1. BaSi (space group Cmcm): DFT-PBEsol unit cell volume 240.3 Å³, number of atoms in the cell 8
2. ZrPb₃F₁₀ (space group Pnma): PBE0 cell volume 828.2 Å³, number of atoms in the cell 56
3. Li₂SiO₃ (space group C2/m): DFT-PBE volume of the unit cell 186.2 Å³, number of formula units Z 4, volume per atom 7.760 Å³
4. TaLaN₂S (space group P4mm): PET-OMat-S (machine-learned potential) volume of the conventional unit cell 90.66 Å³, number of formula units Z 1, volume per atom 18.13 Å³
5. ordered Mg₀.₅Zn₁.₅Cu (space group P6/mmm): DFT-PBEsol unit cell volume (6 atoms) 87.47 Å³, volume per atom 14.58 Å³
6. ScYSb₄ (space group Amm2): PET-OMat-S (machine-learned potential) unit cell volume 312.3 Å³, number of atoms in the cell 12
7. BaZnO2 (space group P3121): DFT-PBEsol volume of the conventional unit cell 197.4 Å³, number of formula units Z 3
8. MnBiSbO6 (space group P312): DFT-HSE06 volume of the unit cell 114.9 Å³, number of formula units Z 1, volume per atom 12.76 Å³
9. Cs3IrO5 (space group P4/mbm): DFT-r2SCAN conventional cell volume 417.6 Å³, number of formula units Z 2, volume per atom 23.20 Å³
10. CuLaOS (space group P4/nmm): DFT-r2SCAN volume of the unit cell (8 atoms) 135.2 Å³
11. Mo₂Te₃ (space group P2₁/m): r2SCAN+rVV10 cell volume V (10 atoms) 232.2 Å³
12. HgAg₂GeTe₄ (space group I-4): DFT-PBEsol cell volume 500.5 Å³, number of formula units Z 2
13. SnNb₈ (space group I4/mmm): DFT-PBEsol unit cell volume 322.5 Å³, number of atoms in the cell 18, volume per atom 17.92 Å³
14. CeRh3B (space group Pm-3m): DFT-PBEsol unit-cell volume 72.92 Å³, number of atoms in the cell 5
15. In₂Si₂O₇ (space group C2/m): r2SCAN+rVV10 conventional cell volume 261.8 Å³, number of atoms in the cell 22, volume per atom 11.90 Å³
16. ordered CdSnS₀.₅Te₁.₂₅Se₀.₂₅ (space group P2/m): DFT-r2SCAN volume of the unit cell (16 atoms) 439.4 Å³, volume per atom 27.46 Å³
17. Ag₃PO₃ (space group R3c): DFT-PBEsol volume of the conventional unit cell (hexagonal axes, Z = 6) 557.5 Å³, volume per atom 13.27 Å³
18. Nb4InZnC2 (space group P-6m2): DFT-r2SCAN volume of the unit cell (Z = 1) 121.5 Å³
19. IrRuBaAs₂ (space group I-4m2): DFT-r2SCAN unit cell volume 215.9 Å³, number of formula units Z 2
20. ScMnO₃ (space group Cc): DFT-r2SCAN unit cell volume (20 atoms) 217.4 Å³
21. Ba3NP (space group Pm-3m): DFT-PBEsol unit cell volume 154.3 Å³, number of formula units Z 1
22. SnCaP₂O₈ (space group C2/m): DFT-PBEsol conventional cell volume (Z = 2) 303.6 Å³
23. Cu₃Na₃P₂S₈ (space group P1): DFT-PBEsol volume of the conventional unit cell (Z = 1) 317.1 Å³
24. K₃Ba (space group Fm-3m): SevenNet-l3i5 (machine-learned potential) cell volume V 1156 Å³, number of atoms in the cell 16
25. Zr₂HfN₃ (space group P-6m2): DFT-r2SCAN cell volume 142.9 Å³, number of atoms in the cell 12
26. HfGe₄SiN₈ (space group R3m): DFT-PBEsol volume of the unit cell (hexagonal axes) 431.0 Å³, number of formula units Z 3
27. ZnCdCu₂O₄ (space group Pm): SevenNet-l3i5 (machine-learned potential) unit-cell volume 105.0 Å³, number of formula units Z 1, volume per atom 13.13 Å³
28. BiTlSe₂ (space group R3m): optB88-vdW unit cell volume (hexagonal axes) 374.9 Å³, number of formula units Z 3
29. CrAgTe₂ (space group R3m): r2SCAN+rVV10 volume of the unit cell (hexagonal axes, Z = 3) 310.1 Å³
30. AlCuTa₂ (space group Pmmm): DFT-PBE unit-cell volume (Z = 1) 63.97 Å³
31. AlAuLa (space group I4₁md): DFT-PBE unit-cell volume (Z = 4) 302.6 Å³
32. V₄C₂N (space group C2): DFT-r2SCAN unit cell volume (42 atoms) 412.0 Å³, volume per atom 9.810 Å³